Computed values

Q: What does r2SCAN meta-GGA give for amorphous Ta₀.₆₂B₀.₂₆N₀.₀₆Nb₀.₀₆ (remark: a learned potential made the glass)?
A: The vibrational contribution to the entropy at 300 K is 3.44 k_B per atom and the zero-point energy is 48.8 meV/atom.

Q: What does r²SCAN+rVV10 give for dilanthanum triselenide (La2Se3) (space group Pnma)?
A: The S_vib(50 K) is 25.5 J/(mol K), the S_vib(100 K) is 78.0 J/(mol K), the S_vib(200 K) is 153.0 J/(mol K), the S_vib(298 K) is 200.0 J/(mol K), the S_vib(600 K) is 286.0 J/(mol K) and the S_vib(1000 K) is 349.5 J/(mol K).
Experiment gives La2Se3 (cubic, I-43d) a standard entropy of 202.2 J/(mol K) (298 K).

Task: estimate the PET-OMAD-S (machine-learned potential) result for NaCl-type calcium monoselenide (CaSe).
Answer: average linear thermal expansion coefficient at 300 K 15.17 ppm/°C, Grüneisen coefficient at a temperature of 300 K 1.408, heat capacity at constant pressure (300 K) 48.56 J/(mol K) and S(298.15 K) 70.66 J/(mol K)
Experimentally, it has a heat capacity of 48.1 J/(mol K) (B1, 298.15 K) and a standard entropy of 67 J/(mol K) (single crystal, 298 K).

Q: What does r2SCAN meta-GGA give for Ti₂TaC₂ (space group C2/c)?
A: The E above hull is 71 meV/atom, the cohesive energy Ec is 7.32 eV per atom, the Fermi-level density of states is 0.40 per eV per atom, the band-structure Sommerfeld coefficient γ_band is 4.75 mJ/(mol K²), the mass density is 8.02 g/cc and the formation enthalpy with spin-orbit coupling is -0.806 eV per atom.